Experimental results

Task: give the experimental result for Nb.
Answer: Sommerfeld coefficient 7.5 mJ/(mol K²)

Task: give the experimental result for Mo0.5Tc0.5 (bcc).
Answer: Sommerfeld coefficient 4.6 mJ/(mol K²)

Q: What Sommerfeld coefficient has been measured for Mg (low-temperature linear term, rough value)?
A: 1.3 mJ/(mol K²).

Q: What Sommerfeld coefficient has been measured for Cu?
A: 0.7 mJ/(mol K²).

Q: What Sommerfeld coefficient has been measured for Ti3GeC2 (MAX phase)?
A: 6.4 mJ/(mol K²).

Q: What Sommerfeld coefficient has been measured for Rh?
A: 4.6 mJ/(mol K²).

Task: give the experimental result for Zr (P63/mmc, hcp).
Answer: Sommerfeld coefficient 2.9 mJ/(mol K²)

Q: What Sommerfeld coefficient has been measured for CeCoGe3 (I4mm, BaNiSn3 type)?
A: 32 mJ/(mol K²).

Q: What Sommerfeld coefficient has been measured for Ru?
A: 3 mJ/(mol K²).

Task: give the experimental result for Mo0.8Re0.2 (Im-3m, bcc).
Answer: Sommerfeld coefficient 3.8 mJ/(mol K²)

Q: What Sommerfeld coefficient has been measured for Na (polycrystal, as first cast; partly transformed to low-temperature phase)?
A: 1.4 mJ/(mol K²).

Task: give the experimental result for TlV6S8 (approximate, narrow normal-state fit range, large error margin).
Answer: Sommerfeld coefficient 160 mJ/(mol K²)

Task: give the experimental result for Sc (P63/mmc, hcp (α)).
Answer: Sommerfeld coefficient 10 mJ/(mol K²)

Q: What Sommerfeld coefficient has been measured for HfRh (annealed 2 h at 1300 C)?
A: 2.5 mJ/(mol K²).

Q: What Sommerfeld coefficient has been measured for Cs (bcc, approximate)?
A: 3.2 mJ/(mol K²).

Q: What Sommerfeld coefficient has been measured for LuCo3B2?
A: 12 mJ/(mol K²).

Q: What Sommerfeld coefficient has been measured for NdRu4As12 (Im-3, filled skutterudite)?
A: 240 mJ/(mol K²).

Task: give the experimental result for VB2.
Answer: Sommerfeld coefficient 4.8 mJ/(mol K²)

Task: give the experimental result for Ti (P63/mmc, hcp).
Answer: Sommerfeld coefficient 3.3 mJ/(mol K²)

Task: give the experimental result for MoC0.42 (β-Mo2C, hexagonal L3', carbon disordered).
Answer: Sommerfeld coefficient 2.9 mJ/(mol K²)

Task: give the experimental result for Ti0.672Nb0.111Zr0.192Sn0.025 (polycrystal, normal state at 9 T).
Answer: Sommerfeld coefficient 7.4 mJ/(mol K²)

Q: What Sommerfeld coefficient has been measured for Zn (normal state)?
A: 0.63 mJ/(mol K²).

Task: give the experimental result for Li1.2Ti1.8O4 (insulating sample, Schottky term subtracted).
Answer: Sommerfeld coefficient 3.6 mJ/(mol K²)

Task: give the experimental result for CaAl2Si2 (P-3m1, CaAl2Si2 type).
Answer: Sommerfeld coefficient 0.52 mJ/(mol K²)